compound, space group, system, method, result
SrAg5Se4, Immm, -, DFT-r2SCAN, interband imaginary permittivity ε″ at 0.5 eV 18; interband imaginary permittivity ε″ at 0.75 eV 6.5; interband imaginary permittivity ε″ at 1 eV 4.4; interband imaginary permittivity ε″ at 1.25 eV 2.8; interband imaginary permittivity ε″ at 1.5 eV 2.7; interband imaginary permittivity ε″ at 2 eV 2.0
La2RhPt3Sb4, P-4m2, -, DFT-r2SCAN, enthalpy of formation -0.96 eV per atom
MgV2O5, Cmcm, -, r2SCAN+U, phonon contribution to the Helmholtz free energy (T = 50 K) 76 meV/atom; phonon contribution to the Helmholtz free energy (T = 100 K) 75 meV/atom; phonon contribution to the Helmholtz free energy (T = 200 K) 68 meV/atom; phonon contribution to the Helmholtz free energy (T = 298 K) 53 meV/atom; phonon contribution to the Helmholtz free energy (T = 600 K) -24 meV/atom; phonon contribution to the Helmholtz free energy (T = 1000 K) -181 meV/atom
NbNi3Al2, P4/mmm, -, DFT-r2SCAN, elastic constant C11 244 GPa; elastic constant C12 160 GPa; elastic constant C13 156 GPa; elastic constant C33 260 GPa; elastic constant C44 129 GPa; elastic constant C66 103 GPa
LiMn(HPO4)2, P2_12_12, -, r2SCAN with spin–orbit coupling, orbital magnetic moment of manganese with spins along the b axis -0.025 μ_B
La3CuGeS7, P6_3, at 300 kelvin, DFT-r2SCAN, "κ_L,a 2.2 W/mK; κ_L along b 2.2 W/mK; κ_ph ∥ c 3.0 W/mK"
Ba3InO, Pm-3m, -, r2SCAN+rVV10, atomic volume 32.8 Å^3/atom
Pd8AuGa2, C2/m, -, DFT-r2SCAN, (ρλ)_max (worst transport axis) 15.4 ×10⁻¹⁶ Ω m²
Ni8Cu3Ga4Ge2Si2, Amm2, -, DFT-r2SCAN, bulk modulus 160 GPa
ScIrAl, Pnma, -, DFT-r2SCAN, bandgap calculated with spin–orbit coupling (SOC) 0.00 eV
Cu4Si, I4/m, -0.5% uniaxial deformation along [110], r2SCAN+D3(BJ)-ATM, electronic DOS in a window of about ±0.2 eV centered on the Fermi energy 0.245 states/eV per atom; strain energy E_s 0.127 meV/atom; applied uniaxial stress (σ > 0 for tension) -0.668 GPa
Dy3InN, Pm-3m, -, DFT-r2SCAN, mean phonon frequency ⟨ω⟩ for Dy atoms 108 cm^-1; mean phonon frequency ⟨ω⟩ for In atoms 106 cm^-1; mean phonon frequency ⟨ω⟩ for N atoms 407 cm^-1